* Mg5Te4S (I-4m2): r²SCAN+rVV10 avg. Bader vol. (Mg) 7.3 Å3, avg. Bader vol. (Te) 57.6 Å3, avg. Bader vol. (S) 41.6 Å3
* tetragonal ZrPd5Ge (P4/mmm): r2SCAN C_abs/V of a small sphere in water (400–700 nm) 11 μm²/μm³, C_abs/V of a small sphere in water (700–1350 nm) 2.6 μm²/μm³
* Sc8CTe3Se3 (R-3m): r2SCAN calculated band-gap energy 0.0 eV
* tetragonal CsMnP (P4/nmm): HSE06 calculated min. direct gap 1.54 eV
* C9H12N2O6 (P1): r²SCAN + SOC magnitude of the valence-band spin splitting 0.00 meV, conduction-band spin splitting Δ_c 0.00 meV
* zinc-blende CdSe (F-43m): PBEsol (remark: doubtful) average linear thermal expansion coefficient at room temperature 3.940 ppm/K [experimental value: CdSe (P63mc): linear thermal expansion coefficient 3.8 10⁻⁶/K (300 K)]
* cubic ZrMn4In (F-43m), ++−− spin pattern: HSE06 average DOS within approximately ±0.2 eV of the Fermi level 0.610 states/eV per atom, highest spin magnetic moment among all atomic sites 3.225 Bohr magnetons
* monoclinic MgAg2Au2 (C2/m): r2SCAN color coordinate L* 91, CIELAB a* (+ red, − green) 0.00, b* coordinate in CIELAB colour space 15, CIELAB chroma 15
* Cs2TlF6 (Fm-3m): r2SCAN ε_2 at 0.5 eV excluding the intraband (Drude) term 0.00, ε_2 at 0.75 eV excluding the intraband (Drude) term 0.01, ε_2 at 1 eV excluding the intraband (Drude) term 2.3, ε_2 at 1.25 eV excluding the intraband (Drude) term 1.5, ε_2 at 1.5 eV excluding the intraband (Drude) term 0.22, ε_2 at 2 eV excluding the intraband (Drude) term 0.16
* monoclinic MgCd2ZnO4 (Cm): r2SCAN V/N 14 Å³ per atom
* rhombohedral Ta2W2O11 (R-3m), molybdenum-on-tantalum substitution (Mo_{Ta}): r²SCAN+rVV10, against HSE06's band edges deepest defect level measured from the nearest band edge 1.14 eV, dopant donor level below the CBM 1.14 eV, acceptor level above the VBM 3.38 eV
* Y7Ir3 (P63mc): r2SCAN free-carrier plasma frequency 0.99 eV, v_F,rms 1.41 ×10⁵ m/s, ρλ 77.8 ×10⁻¹⁶ Ω m², smallest principal plasma frequency 0.97 eV, maximum Drude plasma frequency 1.02 eV, ρλ product along the best axis 70.6 ×10⁻¹⁶ Ω m²
* monoclinic ScPt2Si2 (C2/m): r2SCAN smallest silicon–silicon separation d_min 2.35 Å, shortest Pt–Si bond length 2.43 Å, shortest Sc–Si bond length 2.87 Å
* monoclinic Zr4Ni2Ga5 (P2/m): r2SCAN ρλ figure of merit along the worst transport axis 29.0 ×10⁻¹⁶ Ω m²
* orthorhombic CaPt2Zn3 (Cmcm): r2SCAN real part of the relative permittivity at 633 nm -4.5, Im(ε) at 633 nm 11
* orthorhombic YRhZnSi (Cmcm): r2SCAN V/N 18 Å³ per atom